DFT results

| crystal | space group | method | result |
|---|---|---|---|
| Ga₆NiCa | P4/mmm | HSE | volume of the conventional unit cell 143.2 Å³; number of atoms in the cell 8; volume per atom 17.90 Å³ |
| layered perovskite Sr2RuO4 | I4/mmm | GGA-PBEsol | unit cell volume (Z = 2) 186.2 Å³ |